| Compound | Symmetry | Theory | Reflectance at a wavelength of 450 nm [%] | Reflectance at a wavelength of 550 nm [%] | Reflectance at a wavelength of 633 nm [%] | Reflectance at a wavelength of 650 nm [%] |
|---|---|---|---|---|---|---|
| CuAg2Zn4 | No. 12 | r2SCAN meta-GGA | 72 | 80 | 81 | 81 |